| Crystal | Symmetry | Case | Functional | Remark | Result | measured |
|---|---|---|---|---|---|---|
| monoclinic ordered Cs₁.₅Rb₀.₅CuAs | Pm | Ba replacing Rb, 1/4 substitution | r²SCAN | - | substitutional energy 0.11 eV | - |
| Ni5Ir2Zn | Fmm2 | - | r²SCAN | - | magnetisation μ_0M 0.46 T; spin polarisation at the Fermi level -45 % | - |
| orthorhombic ZrNb₃Ru₄ | Pmmm | - | r²SCAN | - | reflection dip wavelength λ_dip 720 nm; reflectance R(λ_dip) 50 % | - |
| Gd2Sc2O | P4/mmm | at 8 GPa | GGA-PBEsol | - | lattice parameter a 4.798 Å; c-axis length 4.159 Å; crystallographic density D_x 7.291 g/cm^3; avg. NN distance r_NN 2.426 Å | - |
| BaSr3Ge2 | Pmc21 | at 600 K | r²SCAN | - | median heat-carrier MFP 4.3 nm; median v_g of heat-carrying phonons 1.6 km s⁻¹; median lifetime of heat-carrying phonons 2.7 ps | - |
| orthorhombic HfO₂ | Pmn2₁ | - | HSE | - | lattice parameter a 3.428 Å; b-axis lattice constant 5.158 Å; c-axis length 3.780 Å; crystallographic density D_x 10.46 g/cm^3; avg. NN distance r_NN 2.074 Å; shortest bond length from Hf to its first coordination sphere 2.065 Å | HfO2 (phase not stated): density 10.2 g/cm³ |
| tetragonal ScZn₂Sn | P4/mmm | - | r²SCAN | - | calculated bandgap energy 0.00 eV | - |
| triclinic Tm₃AuO₆ | P1̄ | - | r²SCAN | - | average Bader volume per Tm atom 12.1 Å3; average Bader volume per Au atom 16.9 Å3; average Bader volume per O atom 12.6 Å3 | - |
| FrRbAg2F5 | P4/mmm | - | r²SCAN | - | Ag atomic magnetic moment μ(Ag) 0.07 Bohr magnetons | - |
| MgTiRhTl | F-43m | - | LAK | - | electron effective mass m* 1.21 m_e | - |
| BaMnV2O8 | C2/m | - | r²SCAN+U | - | valence band edge splitting ΔE_v between spin channels 0.00 eV; opposite-spin CBM relative to the overall CBM 0.37 eV | - |
| trigonal KPbYCl₆ | P3̄1c | - | r²SCAN+rVV10 shifted to the HSE06 gap | - | static refractive index n(0) 1.77; optical permittivity ε_opt 3.12; index of refraction at 589 nm 1.80; long-wavelength birefringence 0.052; birefringence at a wavelength of 589 nm 0.059; constringence 29 | - |
| monoclinic Ag₂CdSnSeS₃ | Cm | H interstitial defect, in the growth regime where the defect forms most readily | r²SCAN+rVV10 with HSE06 band edges | - | defect formation enthalpy with the Fermi energy at midgap 1.04 eV | - |
| trigonal BaAu₂Ga₂Sn | P3̄m1 | - | r²SCAN | - | V_zz at the Ba nucleus -1.31 ×10²¹ V/m²; EFG asymmetry parameter η at the Ba site 0.00; absolute value of eQV_zz/h at the barium nucleus 7.47 MHz; maximum barium nuclear quadrupole resonance (NQR) frequency 3.74 MHz; V_zz at the Ga nucleus 7.22 ×10²¹ V/m²; EFG asymmetry parameter η at the Ga site 0.00 | - |
| rhombohedral NiPd | R3̄m | - | GGA-PBEsol | - | lowest Γ-point phonon frequency excluding acoustic modes (imaginary reported as negative) 75.77 cm⁻¹ | - |
| monoclinic SrAu₂Sn₃ | C2/m | - | r²SCAN | - | free-carrier plasma frequency 4.07 eV; Fermi velocity v_F (rms) 7.08 ×10⁵ m/s; λ × ρ_0 22.1 ×10⁻¹⁶ Ω m²; ħω_p,min 3.09 eV; maximum plasma energy ħω_p 5.02 eV; ρλ product along the best axis 15.0 ×10⁻¹⁶ Ω m² | - |
| Ti2Ir3Pt3 | Pmmm | - | r²SCAN | - | unscreened Drude plasma energy 4.92 eV; lowest of the three principal unscreened plasma energies 4.30 eV; fraction of incident sunlight absorbed by an opaque specimen 39 %; luminous transmittance of a 10 nm thick film 8 %; width of the energy range where the principal components of Re ε differ in sign 0.00 eV; average imaginary part of the interband relative permittivity (800–2500 nm) 26 | - |
| monoclinic Ba₂NpCmO₆ | C2/m | - | r²SCAN+U | - | Np atomic magnetic moment μ(Np) 1.92 Bohr magnetons; Cm local moment m_Cm 6.31 Bohr magnetons | - |
| hexagonal Hf₄InC₂Se | P6̄m2 | - | r²SCAN | - | L* 75; a* -2; b* value 5; colour coordinate C* (CIELAB) 5 | - |
| BaNiGa6 | P4/mmm | - | r²SCAN | - | E_form -0.41 eV per atom | - |
| trigonal BaCd₂Sb₂ | P3̄m1 | - | r²SCAN+rVV10 | - | hull distance 0.0 meV atom⁻¹; E_coh 2.78 eV per atom; crystallographic density D_x 6.26 g/cm^3; formation enthalpy with spin-orbit coupling -0.683 eV per atom | - |
| trigonal ordered Cd₀.₁₂₅Zn₀.₈₇₅S₀.₇₅Se₀.₂₅ | P3m1 | - | DFT-LDA | doubtful: it includes the strain energy of another functional's geometry | E_form -0.72 eV per atom | - |
| Sr2Co2O5 | Ima2 | - | r²SCAN | - | Curie-Weiss temperature θ_CW 17 K | - |
| tetragonal Ca₂Rh₅Ga₂Sb | P4/mbm | - | r²SCAN | - | optical absorption per unit volume of a small spherical particle in water between 400 and 700 nm 20 μm²/μm³; optical absorption per unit volume of a small spherical particle in water between 700 and 1350 nm 4.9 μm²/μm³ | - |